r²SCAN gives Ba2RhO4 (space group I41/acd) an average phonon wavenumber of 251 1/cm, a Debye temperature from the mean phonon frequency of 481 K, a largest phonon band gap of 37 1/cm, an energy of zero-point lattice vibrations of 46.6 meV per atom and a gravimetric heat capacity at constant volume (298 K) of 0.342 J/(g K). r²SCAN+rVV10 with HSE06 band edges gives substitutional O on the As site in ZnInGeAs3 (space group Cm) (site 2a at 0.83 0 0.6, in the growth that favours it most) a charge-state +1 formation energy (EF at the VB maximum) of 1.51 eV, a charge-state 0 formation energy (EF at the VB maximum) of 1.81 eV and a charge-state -1 formation energy (EF at the VB maximum) of 2.23 eV. r²SCAN gives Na6OsO6 (space group R-3) a ΔHf of -1.55 eV atom⁻¹. r²SCAN predicts that MnGa2SeS3 (space group P1) (at 300 K) has a 50% thermal conductivity accumulation frequency of 43 1/cm and a 90% thermal conductivity accumulation frequency of 76 1/cm.